Computed values

Sc(SeO3)(OH) (P-1) was studied in HSE, where its computed bandgap equals 5.69 eV.
Li₄Ge (P2₁3) was studied in r²SCAN, where its density of states effective mass for electrons equals 1.2 mₑ, its N_C (300 K) equals 3.5e+19 per cm³, its energy separation to the next conduction band equals 0.06 eV, its valence-band hole effective mass equals 0.57 mₑ, its density of states effective mass of holes equals 4.2 mₑ and its hole effective density of states (Nv) at room temperature equals 2.2e+20 per cm³.
CsIrTe2 (P63/mmc) was studied in HSE, where its conduction-band effective mass equals 0.25 mₑ.
Within r²SCAN, Sc₂Pt₂Bi (P4/mbm) is found to have an average Bader charge of Sc of 1.66 e, an average Bader charge of Pt of -1.55 e and an average Bader charge of Bi of -0.22 e.
Within r²SCAN, TaRuPt₂ (I4/mmm) is found to have a volume per atom of 15.2 Å³ per atom.
The C_Sb defect in Ga₂SbP (I4̄2d) was studied in HSE, where its (0/-) acceptor level above the valence band equals 0.03 eV and its (0/-) acceptor level below the conduction band equals 1.57 eV.
Within r2SCAN+rVV10, Cs2NaAlAs2 (Ibam) is found to have a d_NN(Al–As) of 2.54 angstrom, a d_NN(Na–As) of 2.96 angstrom and a d_NN(Cs–As) of 3.58 angstrom.
La₆Sn₂GeTe₃ (C2/m) was studied in HSE, where its computed E_g (with SOC) equals 0.00 eV.
AgTiS₂ (R3̄m) was studied in r²SCAN, where its worst-axis ρ_0λ equals 20.5 ×10⁻¹⁶ Ω m².
Within r²SCAN, FeNiCu (Imm2) is found to have an average Bader charge of Fe of 0.39 e, an average Bader charge of Ni of -0.24 e and an average Bader charge of Cu of -0.15 e.
YSc₃O₆ (Ia3̄) was studied in r²SCAN, where its formation energy per atom equals -3.83 eV/atom.
Ta₂Rh₄Zn₃ (C2/m) was studied in r²SCAN, where its partial DOS of Ta 5d states at E_F per eV and Ta atom equals 0.48, its partial DOS of Rh 4d states at E_F per eV and Rh atom equals 0.33 and its partial DOS of Zn 3d states at E_F per eV and Zn atom equals 0.008.
C₄H₁₄Br₂CoN₂O₆ (P2₁/c) was studied in GGA-PBEsol (remark: without LO-TO splitting), where its top zone-centre optical mode equals 3419 1/cm.
Zr₆Ta₅C₁₀O₂ (P3̄m1) was studied in r²SCAN, where its ρ equals 9.58 g/cm^3, its energy above the convex hull of competing phases equals 49 meV/atom, its cohesive energy (E_coh) equals 7.99 eV/atom and its electronic DOS g(E_F) equals 0.24 per eV per atom.
Zr 3d in ZrVF₆ (Fm3̄m) (reference: zirconium, in space group 194) was studied in r²SCAN, where its initial-state contribution to the binding energy shift equals 2.67 eV.
The Liᵢ defect in LiAsF₆ (lithium hexafluoroarsenate) (R3̄) was studied in r2SCAN with HSE06 band edges (remark: further charges may be stable), where its unpaired electron number in the q = +1 state equals 0.00 and its unpaired electron number in the q = 0 state equals 1.
K₂CeBr₂Cl₄ (C2/m) was studied in r2SCAN+rVV10, where its volume per atom equals 31.3 Å³ per atom.
Within HSE, Cd2TeSe (I-42d) is found to have a computed bandgap of 1.47 eV.
Co₆Pd₃C (Fmmm) was studied in r²SCAN, where its volume per atom equals 12.1 Å³ per atom.
Hf₄GaC₂Te (P6̄m2) was studied in r²SCAN, where its unscreened intraband plasma energy equals 3.41 eV, its smallest principal value of unscreened ħω_p equals 1.87 eV, its lowest bulk plasmon energy equals 19.34 eV, its localised surface plasmon Q factor (−ε_1/ε_2) for 633 nm light equals 0.06, its opaque-surface solar absorptance α_sol equals 47 % and its visible transmittance T_vis at a film thickness of 10 nm equals 33 %.
The B_Si defect in Fe₃Al₂Si₃ (P1̄) (most favourable growth environment for this defect, position 2i, (x, y, z) = (0.28, 0.04, 0.53)) was studied in r2SCAN with HSE06 band edges (remark: further charges may be stable), where its defect formation energy with E_F halfway between the VBM and CBM equals 0.63 eV.
Within r²SCAN, the (110) surface of Zr3Zn3N (Fd-3m) (ending in half a plane of Zn over 2 Zr) is found to have an electron work function of 3.53 eV.
Within r2SCAN+SOC, Bi₄SeS₅ (C2/m) (remark: The undoped crystal's own electrons and holes change the coefficient by 10 μV/K or more up to 10¹⁸ per cm³ at 300 K, up to 10²⁰ at 600 K and up to 10²⁰ at 900 K, and the second set's often at heavier doping and lower temperature too. Those values, of which some even have their sign reversed, hang on the gap, and on giving electrons and holes the same relaxation time. r2SCAN usually makes a gap too narrow. HSE06 gives these bands a gap of 0.44 eV) is found to have a 300 K undoped thermopower along the axis of third-highest σ of 411 μV/K, a 600 K undoped thermopower along the axis of third-highest σ of 351 μV/K and a 900 K undoped thermopower along the axis of third-highest σ of 285 μV/K.
SrCaNi₂As₂ (P3̄m1) was studied in r²SCAN, where its main component V_zz of the EFG tensor at Sr equals -4.03 ×10²¹ V/m², its η of the EFG at Sr equals 0.00, its magnitude of the Sr quadrupole coupling constant equals 29.7 MHz, its highest Sr NQR frequency equals 4.95 MHz, its main component V_zz of the EFG tensor at Ca equals -0.96 ×10²¹ V/m² and its η of the EFG at Ca equals 0.00.